OFR2 run on Ga3N2P (100) in C2, monoclinic, slab thickness = 10.1 Å finished: surface electron affinity χ = 4.31 eV
r²SCAN+rVV10 run on In7AlSb8 (100) in F-43m, cubic, terminated by a half-occupied layer of In over 4 Sb, from the bulk band edges finished: surface electron affinity χ = 4.19 eV
r2SCAN run on Ba7SrTi8O24 (110) in I4mm, tetragonal, terminated by a half-occupied layer of O over Ba3SrTi4O4, from the bulk band edges finished: surface electron affinity χ = 3.97 eV
r2SCAN run on chalcopyrite ZnSnP2 in I-42d, (101) surface, ending in half a plane of P over Zn, from the bulk band edges finished: surface electron affinity χ = 3.70 eV; vs observed: ZnSnP2 (chalcopyrite, I-42d): surface electron affinity = 4.25 eV